cubic LiScSi (F-43m, No. 216) by r2SCAN => total magnetization per formula unit 0.00 μ_B
tetragonal UCuP2 (I4/mmm, No. 139) by PBEsol+SOC (remark: doubtful) => total spin moment 1.14 μB per formula unit
tetragonal Re3Mn3In2C2 (P-4m2, No. 115) by PBEsol (remark: not the ground state) => total magnetic moment 6.36 μB per formula unit
tetragonal NiCo4 (I4/mmm, No. 139) by r2SCAN (remark: another spin order may be lower) => magnetic moment per formula unit 7.95 μB
monoclinic Nb2Te (P21/m, No. 11) by r2SCAN+D4 => total spin moment 0.00 μB/formula unit
tetragonal VNi9Al2 (P4/mmm, No. 123) by r2SCAN => total magnetic moment per formula unit 0.79 μB
rhombohedral LaCrH6 (R-3m, No. 166) by optB86b-vdW (remark: not the ground state) => magnetic moment 3.01 μB/formula unit
monoclinic CrW2Se4S2 (Pc, No. 7) by r2SCAN+rVV10 => net magnetic moment 0.00 μB/formula unit
La4Ag3Ga (Pmm2) by r2SCAN (remark: the magnetic order is undecided) => net moment 1.35 μB/formula unit
tetragonal RbNaS (P4/nmm, No. 129) by r2SCAN => magnetic moment per formula unit 0.00 μB
V4I3Br5 (Cm) by LDA (remark: not the ground state) => total spin moment per formula unit 12.0 μB
Rb5DyO4 (Pmmn) by r2SCAN (remark: 4f moments left out) => total magnetic moment per formula unit 0.00 μB
VNi6Ir2 (C2/m) by r2SCAN => magnetic moment per formula unit 3.7 μB
Ca2YPd (Pnma) by r2SCAN => total magnetic moment 0.5 μB per formula unit
orthorhombic TaNb3B4 (Pmm2, No. 25) by r2SCAN => net moment 0.00 μB/formula unit
cubic NbMnCoRu (F-43m, No. 216) by r2SCAN => total spin moment 5.0 μB per formula unit
monoclinic Li2Ag2Bi2NiO8 (P2/m, No. 10) by r2SCAN+U => magnetic moment per formula unit 0.00 μB
orthorhombic LaPtIn4 (Cmcm, No. 63) by r2SCAN => total spin moment 0.00 μB per formula unit
hexagonal ScBeB (P63/mmc, No. 194) by PBEsol => net magnetic moment 0.00 μB per formula unit
ZnCr2O4 (Fd-3m) by r2SCAN+U (remark: in its own antiferromagnetic order) => magnetic moment per formula unit 0.00 μB
triclinic CuZrSbO5 (P-1, No. 2) by r2SCAN+rVV10 => total spin moment 0.00 μB/formula unit
hexagonal YNi2Cu3 (P6/mmm, No. 191) by r2SCAN => magnetic moment per formula unit 0.00 μB
monoclinic PtCo4Pd (P2/m, No. 10) by PBEsol+SOC (remark: another spin order may be lower) => total moment μ_tot 7.43 μB per formula unit
orthorhombic ZnCr2Mn2O8 (Cmce, No. 64) by PBE+U (remark: another spin order may be lower) => total magnetic moment 12.00 μB per formula unit
orthorhombic Gd2Ir3Si5 (Ibam, No. 72) by r2SCAN => net moment 0.00 μB/formula unit
orthorhombic CaLaNi2 (Amm2, No. 38) by r2SCAN => magnetic moment per formula unit 0.00 μB
tetragonal RbRuP (P4/nmm, No. 129) by rev-vdW-DF2 => total moment μ_tot 0.00 μB per formula unit
La2MnFeO6 (R-3) by rSCAN (remark: not the ground state) => magnetic moment 1.0 μB per formula unit
TiMoPt3Co3 (P-4m2) by PBEsol (remark: another spin order may be lower) => total magnetic moment per formula unit 1.23 μB
monoclinic Ga2Si2O7 (C2/c, No. 15) by r2SCAN => total magnetic moment 0.00 μB per formula unit
orthorhombic NaScSnO4 (Pmc21, No. 26) by r2SCAN => total magnetic moment per formula unit 0.00 μB
Sr3Ta2O8 (I41/a) by r2SCAN => total spin moment 0.00 μB/formula unit